Simulation summary

| crystal | space group | method | remark | result |
|---|---|---|---|---|
| Cu2InAlO4 | P-3m1 | DFT-PBEsol | - | volume of the unit cell 93.45 Å³; number of atoms in the cell 8 |
| Ca12Al14O33 | I-4 | DFT-r2SCAN | - | volume of the unit cell 1715 Å³; number of formula units Z 2 |
| Sc2Ge2Se5 | P-3m1 | PBE+D2 | - | volume of the unit cell (9 atoms) 207.1 Å³ |
| Zn7Se2Te5 | R3m | N12 | - | volume of the unit cell (hexagonal axes, Z = 3) 1116 Å³ |
| Ag14ZnSi | Amm2 | DFT-r2SCAN | - | volume of the unit cell (Z = 2) 542.1 Å³ |
| Y3Co7Ru2 | R-3m | MACE-MPA-0 (machine-learned potential) | - | volume of the unit cell (hexagonal axes) 544.2 Å³; number of atoms in the cell 36; volume per atom 15.12 Å³ |
| w-boron nitride | P63mc | DFT-PBEsol | - | volume of the unit cell (Z = 2) 23.50 Å³ |
| NiAs-type niobium monosulfide | P63/mmc | OFR2 | - | volume of the unit cell 61.52 Å³; number of atoms in the cell 4 |
| chalcopyrite CdGeP2 | I-42d | DFT (LDA) | - | volume of the unit cell (16 atoms) 346.6 Å³; volume per atom 21.66 Å³ |
| Nb3W3Ge2Si | P-62m | rMS-RPBEl | - | volume of the unit cell 141.3 Å³; number of atoms in the cell 9 |
| BeCdSi2As4 | I-4 | r2SCANh | - | volume of the unit cell 340.2 Å³; number of formula units Z 2 |
| Mo2InSn3 | Fmm2 | DFT-PBEsol | - | volume of the unit cell (Z = 4) 490.7 Å³ |
| Pd6Cu3AgSb2 | Cm | DFT-PBEsol | - | volume of the unit cell 358.5 Å³; number of atoms in the cell 24 |
| K2CeCdO4 | P2/m | DFT-r2SCAN | - | volume of the unit cell (Z = 1) 129.0 Å³; volume per atom 16.13 Å³ |
| LiNbO3-type lithium osmate | - | DFT-r2SCAN | - | volume of the unit cell (hexagonal axes, Z = 6) 294.0 Å³; volume per atom 9.800 Å³ |
| LaAu2Zn2 | I4/mmm | DFT-HSE06 | - | volume of the unit cell 212.3 Å³; number of atoms in the cell 10 |
| In4P3As | R3m | GFN1-xTB (tight binding) | - | volume of the unit cell (hexagonal axes) 646.2 Å³; number of atoms in the cell 24; volume per atom 26.92 Å³ |
| LaPtSb | P63mc | DFT-PBEsol | - | volume of the unit cell 146.9 Å³; number of atoms in the cell 6 |
| Ca2LaCu6 | P6/mmm | DFT-r2SCAN | - | volume of the unit cell 179.2 Å³; number of atoms in the cell 9 |
| Pd4Ag | C2/m | SevenNet-l3i5 (machine-learned potential) | - | volume of the unit cell (Z = 2) 158.8 Å³ |
| Sb4SiS8 | F-43m | r2SCAN+rVV10 | - | volume of the unit cell 1322 Å³; number of formula units Z 4 |
| LiCu4In | F-43m | DFT-r2SCAN | - | volume of the unit cell (24 atoms) 333.7 Å³; volume per atom 13.90 Å³ |
| MnRhZn6 | P4/mmm | DFT-r2SCAN | - | volume of the unit cell 109.0 Å³; number of atoms in the cell 8 |
| BaSrZr2O6 | Amm2 | DFT-PBEsol | - | volume of the unit cell 288.6 Å³; number of formula units Z 2 |
| ZrGaAl2 | I4/mmm | optB88-vdW | - | volume of the unit cell (Z = 2) 142.9 Å³ |
| Ba2RuBiO6 | Fm-3m | DFT-r2SCAN | not the ground state | volume of the unit cell 612.6 Å³; number of formula units Z 4 |
| LiV2O5 | Pmmn | PBE+D3(BJ) | - | volume of the unit cell 186.5 Å³; number of atoms in the cell 16; volume per atom 11.66 Å³ |
| Hf2Nb3CN4 | Immm | DFT-PBEsol | - | volume of the unit cell 220.0 Å³; number of atoms in the cell 20 |
| LaZnGa | P-6m2 | DFT-PBE | - | volume of the unit cell (3 atoms) 70.64 Å³ |
| stannite-type CZTSe | - | SevenNet-0 (machine-learned potential) | - | volume of the unit cell 382.5 Å³; number of atoms in the cell 16; volume per atom 23.91 Å³ |
| Gd2Re2I | P63/mmc | r2SCAN+rVV10 | - | volume of the unit cell (10 atoms) 262.4 Å³ |
| Fe3GaSi2 | P4/mmm | DFT-r2SCAN | - | volume of the unit cell (Z = 1) 63.66 Å³ |